According to phonons alone in r2SCAN, at 300 K, tetragonal Sr2RhH2 (strontium rhodium hydride) (I4/mmm) has an electron mean free path λ at 300 K (r2SCAN) of 7.2 nm.
According to phonons alone in r2SCAN, at 300 K, tetragonal ZrCuSiP (P4/nmm) has an electron mean free path λ at 300 K (r2SCAN) of 21.5 nm.